Simulation summary

Calculations on Ag2CuGeS4 (#82) (same cell size and shape as Ag2CuSiS4) with r2SCAN yield an electron-phonon resistivity at 300 K of 100.6 μΩ·cm.

Calculations on W2TaMo3 (P2/m) with r2SCAN yield an electron-phonon resistivity at 300 K of 4.9 μΩ·cm.

Calculations on ScZrRh6 (#123) with PBEsol yield an electron-phonon resistivity at 300 K of 15.9 μΩ·cm.

With PBEsol, we obtain for Ti3Ta3Al2C4 (P-3m1) an electron-phonon resistivity at 300 K of 46.0 μΩ·cm.

Calculations on Ca3Al2Ge2 (#71) with r2SCAN yield an electron-phonon resistivity at 300 K of 48.7 μΩ·cm.

Calculations on CdTi2Mo (#123) (same cell size and shape as MgTi2Mo) with PBEsol yield an electron-phonon resistivity at 300 K of 44.4 μΩ·cm.

With r2SCAN, we obtain for Au5Cu (P-62m) (on the lattice of Au5Ag) an electron-phonon resistivity at 300 K of 6.5 μΩ·cm.

With r2SCAN, we obtain for α-diniobium carbide (#62) an electron-phonon resistivity at 300 K of 36.0 μΩ·cm. In the lab, Nb2C (hcp, P63/mmc) shows a resistivity of 65 μΩ cm (298 K).

With r2SCAN, we obtain for LaNi4Al (Cmmm) an electron-phonon resistivity at 300 K of 19.3 μΩ·cm.

With PBEsol, we obtain for Sc3CuGaAl2Ge2 (#38) an electron-phonon resistivity at 300 K of 33.7 μΩ·cm.

Calculations on erbium monosilicide (ErSi) (#63) with r2SCAN yield an electron-phonon resistivity at 300 K of 22.0 μΩ·cm.

With r2SCAN, we obtain for Ti3CuO (Cmcm) an electron-phonon resistivity at 300 K of 89.0 μΩ·cm.

With PBEsol, we obtain for CaNiAg (#74) an electron-phonon resistivity at 300 K of 15.3 μΩ·cm.

With r2SCAN, we obtain for BaAu2 (#191) an electron-phonon resistivity at 300 K of 19.0 μΩ·cm.

Calculations on 1H-CaAlSi (P-6m2) with r2SCAN yield an electron-phonon resistivity at 300 K of 46.0 μΩ·cm.

With r2SCAN, we obtain for Rh2CuAl5 (Pm) an electron-phonon resistivity at 300 K of 14.8 μΩ·cm.

Calculations on Ca2NiPdZn (#44) with r2SCAN yield an electron-phonon resistivity at 300 K of 11.0 μΩ·cm.

With r2SCAN, we obtain for Ti4NiZn (#123) an electron-phonon resistivity at 300 K of 46.0 μΩ·cm.

With r2SCAN, we obtain for Zr2PtPd (Cmmm) (on the lattice of Ti2PtPd) an electron-phonon resistivity at 300 K of 10.9 μΩ·cm.

Calculations on YPdAuSi2 (I-4m2) with PBEsol + spin-orbit coupling yield an electron-phonon resistivity at 300 K of 13.0 μΩ·cm.

Calculations on ZrTiGe (#139) with r2SCAN yield an electron-phonon resistivity at 300 K of 43.5 μΩ·cm.

Calculations on YMgAg (P-62m) with r2SCAN yield an electron-phonon resistivity at 300 K of 35.0 μΩ·cm.

With r2SCAN, we obtain for LaCu4Zn2 (#139) an electron-phonon resistivity at 300 K of 19.4 μΩ·cm.

With r2SCAN, we obtain for Mg2TiRh5B2 (P4/mbm) an electron-phonon resistivity at 300 K of 15.0 μΩ·cm.